{"compound": "Ca2HfTiO6", "space_group": "P4/mbm", "method": "HSE06", "conventional cell volume (20 atoms) [Å³]": 240.0}